Computed values

According to r2SCAN, LaFe2P2 (space group I4/mmm) has a heat capacity at constant pressure at 300 K of 115.5 J/(mol K), a specific heat at 300 K of 0.370 J/(g K) and an electrons part of heat capacity of 1.5 J/(mol K). At the PBEsol+DMFT level, NbGa (space group Cmcm) shows an electronic heat capacity coefficient γ of 1.292 mJ/(mol K²). According to PBEsol+DMFT, Nb7Ti (space group I4/mmm) has an electronic heat capacity coefficient γ of 35.832 mJ/(mol K²). Experiment gives Nb0.875Ti0.125 (alloy, Im-3m) a Sommerfeld coefficient of 8.9 mJ/(mol K²). At the r2SCAN level, LaNi5Si3 (space group Cmcm) shows an energy above hull of 0.0 meV/atom, a cohesive energy of 5.28 eV/atom, a states at Fermi level of 0.42 per eV per atom, an unenhanced Sommerfeld coefficient of 9.00 mJ/(mol K²) and a density of 6.84 g/cm³. At the r2SCAN level, IrF3 (space group R-3c) shows a density at 300 K of 8.43 g/cm³, a static bulk modulus of 67 GPa, a bulk modulus at 0 K of 64 GPa, a bulk modulus at 300 K of 62 GPa, a heat capacity at constant pressure at 300 K of 80.4 J/(mol K) and a specific heat at 300 K of 0.323 J/(g K). According to r2SCAN, Au has a density at 300 K of 18.33 g/cm³, a static bulk modulus of 153 GPa, a bulk modulus at 0 K of 151 GPa, a bulk modulus at 300 K of 139 GPa, a heat capacity at constant pressure at 300 K of 26.3 J/(mol K) and a specific heat at 300 K of 0.134 J/(g K). Experiment gives it a density of 19.3 g/cm³ (fc cubic, 293 K), a bulk modulus of 166 GPa (approximate) and a heat capacity of 25.2 J/(mol K) (fcc, 293 K). At the r2SCAN level, Yb2CoIr3 (space group R-3m) shows an energy above hull of 0.0 meV/atom, a cohesive energy of 5.64 eV/atom, a states at Fermi level of 1.67 per eV per atom, an unenhanced Sommerfeld coefficient of 23.58 mJ/(mol K²), a density of 16.07 g/cm³ and a formation energy with spin-orbit coupling of -0.660 eV/atom. At the PBEsol+DMFT level, YCo2B2 (space group I4/mmm) shows an electronic heat capacity coefficient γ of 4.110 mJ/(mol K²). At the r2SCAN+rVV10 level, amorphous antimony-tellurium-selenium (13 at.% Sb, 39 at.% Te and 48 at.% Se) (remark: a learned potential made the glass) shows a vibrational entropy at 300 K of 5.75 k_B per atom and a zero-point energy of 19.7 meV/atom. According to r2SCAN, Nb5VRu4 (space group C2/m) has an energy above hull of 41 meV/atom, a cohesive energy of 6.46 eV/atom, a states at Fermi level of 0.65 per eV per atom, an unenhanced Sommerfeld coefficient of 15.3 mJ/(mol K²) and a density of 9.72 g/cm³. According to r2SCAN+rVV10, RhPS4 (space group P-1) has a vibrational entropy (50 K) of 15.0 J/(mol K), a vibrational entropy (100 K) of 43.8 J/(mol K), a vibrational entropy (200 K) of 103.2 J/(mol K), a vibrational entropy (298 K) of 150.6 J/(mol K), a vibrational entropy (600 K) of 245.4 J/(mol K) and a vibrational entropy (1000 K) of 319.8 J/(mol K). At the PBEsol+DMFT level, V2CP2 (space group C2/m) shows an electronic heat capacity coefficient γ of 5.615 mJ/(mol K²). At the PBEsol+DMFT level, Mn5Pd (space group Pmmm) shows an electronic heat capacity coefficient γ of 27.708 mJ/(mol K²). At the r2SCAN level, CaY2MgAu4 (space group R-3m) shows an energy above hull of 29 meV/atom, a cohesive energy of 4.05 eV/atom, a states at Fermi level of 0.51 per eV per atom, an unenhanced Sommerfeld coefficient of 9.60 mJ/(mol K²), a density of 9.84 g/cm³ and a formation energy with spin-orbit coupling of -0.853 eV/atom. At the r2SCAN level, La2Pd3AuSn4 (space group P-4m2) shows an energy above hull of 0.0 meV/atom, a cohesive energy of 4.49 eV/atom, a states at Fermi level of 0.45 per eV per atom, an unenhanced Sommerfeld coefficient of 10.5 mJ/(mol K²), a density of 9.14 g/cm³ and a formation energy with spin-orbit coupling of -0.828 eV/atom. At the r2SCAN level, MoNiRu2 (space group P4/mmm) shows an energy above hull of 49 meV/atom, a cohesive energy of 5.72 eV/atom, a states at Fermi level of 0.56 per eV per atom, an unenhanced Sommerfeld coefficient of 5.28 mJ/(mol K²) and a density of 11.2 g/cm³. According to PBEsol+DMFT, ZrV2S4Se2 (space group P-3m1) has an electronic heat capacity coefficient γ of 54.486 mJ/(mol K²). At the r2SCAN level, YV6Sn6 (space group P6/mmm) shows an energy above hull of 8 meV/atom, a cohesive energy of 4.24 eV/atom, a states at Fermi level of 0.31 per eV per atom, an unenhanced Sommerfeld coefficient of 9.5 mJ/(mol K²), a density of 7.67 g/cm³ and a formation energy with spin-orbit coupling of -0.257 eV/atom. At the r2SCAN level, ScMgSi (space group Pnma) shows an energy above hull of 81 meV/atom, a cohesive energy of 3.98 eV/atom, a states at Fermi level of 0.54 per eV per atom, an unenhanced Sommerfeld coefficient of 3.78 mJ/(mol K²) and a density of 2.83 g/cm³. At the r2SCAN level, Mg8Rh4B (space group Fd-3m) shows a vibrational entropy (50 K) of 32 J/(mol K), a vibrational entropy (100 K) of 118 J/(mol K), a vibrational entropy (200 K) of 273 J/(mol K), a vibrational entropy (298 K) of 385 J/(mol K), a vibrational entropy (600 K) of 598 J/(mol K) and a vibrational entropy (1000 K) of 760 J/(mol K). At the PBEsol+DMFT level, V5RhPt4 (space group P4/mmm) shows an electronic heat capacity coefficient γ of 25.78 mJ/(mol K²). According to r2SCAN, SrHg2 (space group Imma) has an energy above hull of 0.0 meV/atom, a cohesive energy of 1.47 eV/atom, a states at Fermi level of 0.57 per eV per atom, an unenhanced Sommerfeld coefficient of 4.02 mJ/(mol K²), a density of 9.48 g/cm³ and a formation energy with spin-orbit coupling of -0.622 eV/atom. At the PBEsol+DMFT level, Hf2NiAl3 (space group R-3m) shows an electronic heat capacity coefficient γ of 10.956 mJ/(mol K²). At the r2SCAN level, LaScNi2Si2 (space group P-3m1) shows an energy above hull of 0.0 meV/atom, a cohesive energy of 5.27 eV/atom, a states at Fermi level of 0.41 per eV per atom, an unenhanced Sommerfeld coefficient of 5.76 mJ/(mol K²) and a density of 5.64 g/cm³. According to r2SCAN+rVV10, YCl3 (space group C2/m) has a vibrational entropy (50 K) of 26.0 J/(mol K), a vibrational entropy (100 K) of 60.0 J/(mol K), a vibrational entropy (200 K) of 113.2 J/(mol K), a vibrational entropy (298 K) of 149.6 J/(mol K), a vibrational entropy (600 K) of 216.8 J/(mol K) and a vibrational entropy (1000 K) of 267.2 J/(mol K). When it is measured, the standard entropy is 32.7 cal/(mol K) (CrCl3 type, 298 K). At the r2SCAN level, Zn7Ga3 (space group P-1) shows an energy above hull of 58 meV/atom, a cohesive energy of 1.82 eV/atom, a states at Fermi level of 0.24 per eV per atom, an unenhanced Sommerfeld coefficient of 5.8 mJ/(mol K²) and a density of 7.03 g/cm³. At the r2SCAN level, U2Ni3CuSi4 (space group P-4m2) shows an energy above hull of 1 meV/atom, a cohesive energy of 5.38 eV/atom, a states at Fermi level of 0.59 per eV per atom, an unenhanced Sommerfeld coefficient of 13.9 mJ/(mol K²), a density of 9.13 g/cm³ and a formation energy with spin-orbit coupling of -0.639 eV/atom. According to r2SCAN+U+rVV10, Mn3SeI7 (space group P3m1) has an energy above hull of 158 meV/atom, a states at Fermi level of 0.63 per eV per atom, an unenhanced Sommerfeld coefficient of 16.3 mJ/(mol K²), a density of 5.33 g/cm³ and a formation energy with spin-orbit coupling of -0.538 eV/atom. According to PBEsol+DMFT, CaNiSb2 (space group P4/nmm) has an electronic heat capacity coefficient γ of 5.352 mJ/(mol K²). At the r2SCAN+DMFT at 600 K with a fixed double counting level, Ti2GeSi (space group Pmc2_1) (double counting: fixed, bands: r2scan, kelvin: 600) shows a magnetic ions' share of the states at the poorer edge of the gap by DMFT, taken as 0 if there is no gap or a wide band sets it of 0.00 % and an electronic heat capacity coefficient by DMFT of 2.0 mJ/(mol K²). According to PET-MAD, harmonic, at constant volume, on a structure that the potential relaxed and DFT didn't, Co2Sn2Ge (space group Pmma) has a harmonic heat capacity at 298 K by a learned potential of 117.0 J/(mol K). According to PBEsol+DMFT, NbO2 (space group P-1) has an electronic heat capacity coefficient γ of 2.130 mJ/(mol K²).